Simulation summary

r²SCAN gives a Mo3Co gate electrode on a-HfSiO4 (remark: a learned potential made the glass; this method failed a lab check: effective work function on HfO₂) a gate electrode EWF of 4.213 eV. r²SCAN predicts that crystalline AgMg on amorphous Al2O3 (remark: a learned potential made the glass; this method failed its lab check) has a gate electrode EWF of 3.269 eV. r²SCAN predicts that crystalline Ir3Mg on amorphous Al2O3 with 7 O/nm² between them (remark: a learned potential made the glass; this method failed its lab check) has a gate electrode EWF of 5.685 eV. r²SCAN predicts that a CaZr gate electrode on a-ZrO2 (remark: a learned potential made the glass; this method failed a lab check: effective work function on HfO₂) has a gate electrode EWF of 3.59 eV.